{"formula": "Al7P5As2", "sg": "R3m", "xc": "PET-OMat-S (machine-learned potential)", "E_f [eV/atom]": -0.58}
{"formula": "FrRhF4", "sg": "C2/c", "xc": "HSE06", "theoretical E_g [eV]": 2.53}
{"formula": "HfTa2C2", "sg": "R-3m", "xc": "r2SCAN", "compression modulus [GPa]": 261}
{"formula": "CdP2O6", "sg": "Pbca", "xc": "r2SCAN", "effective hole mass along the crystallographic c axis [m₀]": 2.9, "hole effective mass along the a axis [m₀]": 7.5, "hole effective mass along the b axis [m₀]": 8.8}
{"formula": "Bi2AsS2", "sg": "C2/m", "xc": "r2SCAN+rVV10 shifted to the HSE06 gap", "long-wavelength refractive index": 3.90, "optical permittivity ε_opt": 15.2, "optical constant n at 589 nm": 4.35, "optical birefringence (λ → ∞)": 0.118, "birefringence at 589 nm": 0.730, "photon energy hν at the 1 per micron onset of direct absorption [eV]": 0.85}
{"formula": "Sc3RuGa2AlGe2", "sg": "Amm2", "xc": "r2SCAN", "cell volume per atom [A^3/atom]": 17.4}
{"formula": "Sr4BiI5", "sg": "C2/m", "case": "point defect Bi_i", "xc": "r2SCAN+rVV10 with HSE06 band edges", "remark": "further charges may be stable", "unpaired-spin count for q = +2": 1, "unpaired-spin count for q = +1": 0.00, "unpaired-spin count for q = -1": 0.00, "unpaired-spin count for q = -3": 0.00}
{"formula": "ZrTa2Co9", "sg": "R-3m", "xc": "r2SCAN", "size of the spin moment per zirconium atom with spin-orbit interaction included [μ_B]": 0.38, "size of the spin moment per cobalt atom with spin-orbit interaction included [μ_B]": 1.66, "net μ_spin (SOC) [μB per formula unit]": 13.13}
{"formula": "R-3 CaPtF6(01-12)/P63mc InN(10-10) interface", "xc": "r2SCAN+rVV10 with HSE06 band edges", "barrier height for holes going from CaPtF6 to InN [eV]": -2.46, "barrier height for electrons going from InN to CaPtF6 [eV]": 1.50}
{"formula": "WCo2Ni", "sg": "P4/mmm", "xc": "r2SCAN", "stiffness matrix element C33 [GPa]": 428.7, "stiffness matrix element C44 [GPa]": 182.6, "VRH Poisson's ratio": 0.287, "aggregate compressional wave velocity V_P [km s⁻¹]": 6.083, "transverse acoustic velocity v_T in polycrystalline form [km s⁻¹]": 3.325, "Debye characteristic temperature from elastic data [K]": 490.5}
{"formula": "V2MnFe", "sg": "P4/mmm", "xc": "r2SCAN", "G-modulus [GPa]": 97.0, "elastic modulus [GPa]": 225, "Poisson ratio": 0.16, "D_calc [g/cc]": 6.67, "K [GPa]": 111, "A_U": 0.00}
{"formula": "TiNbC2", "sg": "R-3m", "case": "(10-11) surface plane, a half layer of Nb termination above C", "xc": "r2SCAN", "specific surface energy [J/m2]": 2.98}
{"formula": "RbKBrI", "sg": "P4/mmm", "case": "biaxially strained by +1.6% in the (110) plane", "xc": "PBE0@PBE", "theoretical E_g [eV]": 5.82}
{"formula": "SrCu2GeP", "sg": "I4mm", "xc": "r2SCAN", "phonon resistivity ρ_ph perpendicular to c at T = 300 K [μΩ cm]": 15.03, "c-axis electron-phonon resistivity at 300 K [μΩ cm]": 19.72, "EPC constant λ": 0.271, "electron MFP at 300 K [nm]": 12.20}
{"formula": "Tl2InTiBr6", "sg": "P-1", "xc": "r2SCAN+U+rVV10", "distance to the convex hull [meV per atom]": 33, "D_calc [g/cc]": 5.34, "formation enthalpy with spin-orbit coupling [eV/atom]": -1.036}
{"formula": "Y6P2TeSe3", "sg": "C2/m", "case": "(001) surface plane, a half layer of Te termination above Y", "xc": "r2SCAN", "specific surface energy [J/m2]": 0.89}
{"formula": "TaFe4Pd", "sg": "F-43m", "xc": "MACE-MPA-0 (machine-learned potential)", "compression modulus [GPa]": 207}
{"formula": "9R-BaSiO3", "case": "point defect V_Si, direct coordinates 0 0 0.38, Wyckoff symbol 6c", "xc": "r2SCAN with HSE06 band edges", "PL band width W(300 K) for electron capture by the -3 state [eV]": 0.63}
{"formula": "MnFe3Al4", "sg": "P4/mmm", "xc": "PBEsol", "total magnetic moment per atom [μB per atom]": 0.48}
{"formula": "BaAu2O4", "sg": "I41/a", "case": "point defect N_O, chemical potential limit: equilibrium with host decomposition phases", "xc": "r2SCAN with HSE06 band edges", "midgap formation energy [eV]": 3.49}
{"formula": "SrSeO4", "sg": "P21/c", "case": "interstitial H", "xc": "r2SCAN with HSE06 band edges", "trap level E_t − E_v (+1/0) [eV]": 3.39, "trap depth E_c − E_t (+1/0) [eV]": 2.57, "trap level E_t − E_v (0/-1) [eV]": 3.46, "trap depth E_c − E_t (0/-1) [eV]": 2.50}
{"formula": "MgCoIn2", "sg": "Imm2", "xc": "r2SCAN", "avg. Bader charge (Mg) [e]": 1.40, "avg. Bader charge (Co) [e]": -0.85, "avg. Bader charge (In) [e]": -0.28}
{"formula": "Ca2Ru2Ga2C", "sg": "C2/m", "xc": "r2SCAN", "average QTAIM atomic volume of Ca [Å^3]": 13.8, "average QTAIM atomic volume of Ru [Å^3]": 21.8, "average QTAIM atomic volume of Ga [Å^3]": 21.7, "average QTAIM atomic volume of C [Å^3]": 14.2}
{"formula": "B3AlP3As", "sg": "Amm2", "xc": "GFN1-xTB (tight binding)", "lowest ω_opt(Γ) (< 0 if imaginary) [cm^-1]": -62.68}